DFT results

BaTa2O6 (Pbam, no. 55), (0 1 0) face
functional: DFT-r2SCAN
surface energy: 0.90 J/m2

ZnInGaSe4 (I-4), (100) surface
functional: DFT-r2SCAN
surface energy: 0.50 J/m2

Tl9SbTe6 (I4), (110) surface
functional: r2SCAN+rVV10
surface energy: 0.31 J/m2

MgB10H8 (C2/c, no. 15), (1 1 -1) face
functional: DFT-r2SCAN
surface energy: 0.47 J/m2

MnSeO3 (Pnma), (001) surface
functional: r2SCAN+rVV10
surface energy: 0.48 J/m2

K2PbSeTe (P21/m), (010) surface, 9.0 Å film
functional: DFT-PBEsol
surface energy: 0.16 J/m2

GaAl3N2P2 (Cm, no. 8), (0 1 0) face, 6.9 Å film
functional: DFT-PBEsol
surface energy: 0.46 J/m2

Mn3Al (I4/mmm, no. 139), (1 0 0) face
functional: DFT-r2SCAN
surface energy: 1.88 J/m2

MnFeO(BO3) (Pnma, no. 62), (0 1 0) face, terminated by a half-occupied layer of MnFeO(BO3), with MnFeO(BO3) beneath
functional: r2SCAN+U
surface energy: 0.91 J/m2

hexagonal BaAl2O4 (P6_3, no. 173), (10-11) face
functional: DFT-r2SCAN
surface energy: 1.54 J/m2

TlBiSe2 (R-3m, no. 166), (0001) face
functional: r2SCAN+rVV10
surface energy: 0.34 J/m2

Rb2ZrF6 (P-3m1, no. 164), (01-11) face, terminated by 2 F, with F beneath
functional: DFT-r2SCAN
surface energy: 0.19 J/m2